First-principles data

When ferberite (iron tungstate) is calculated with DFT (PBE), the cell volume V is 134.8 Å³ and the number of formula units Z is 2.
We ran PBE+D3(BJ) on monoclinic HfPt3SSe7 (Pm) and found that its cell volume V (12 atoms) is 254.2 Å³.
We ran r2SCAN meta-GGA on tetragonal magnesium copper arsenide MgCuAs (P4mm) and found that its cell volume V (24 atoms) is 414.5 Å³.
We ran DFT (PBEsol) on orthorhombic titanium niobium tantalum carbide TiNb2TaC4 (Pmm2) and found that its cell volume V is 85.89 Å³ and its number of formula units Z is 1.
We ran r2SCAN meta-GGA on TiTa4Mn5 (P4/mmm) and found that its cell volume V (10 atoms) is 139.1 Å³ and its volume per atom is 13.91 Å³.
We ran r2SCAN meta-GGA on tetragonal intermetallic Sr2CaAg3 (P4/mmm) and found that its cell volume V (Z = 1) is 168.6 Å³.
We ran rSCAN on tetragonal intermetallic Cr2Mn3Al (P4/mmm) and found that its cell volume V (6 atoms) is 66.89 Å³.
We ran r2SCAN+rVV10 on tetragonal KIn(SH)4 (I-4) and found that its cell volume V (Z = 2) is 409.0 Å³.
When hexagonal BaHOCl (P6_3mc) is calculated with MACE-MPA-0 (machine-learned potential), the cell volume V (8 atoms) is 185.6 Å³.
When rhombohedral thallium tin fluoride TlSnF3 (R-3) is calculated with rVV10, the cell volume V (hexagonal axes) is 607.3 Å³ and the number of formula units Z is 6.
We ran DFT (PBEsol) on monoclinic zirconium titanium boride ZrTiB2 (P2_1/c) and found that its cell volume V is 189.6 Å³, its number of formula units Z is 4 and its volume per atom is 11.85 Å³.
We ran DFT (PBE) on trigonal intermetallic RuAgRh2 (P3m1) and found that its cell volume V (Z = 1) is 59.49 Å³ and its volume per atom is 14.87 Å³.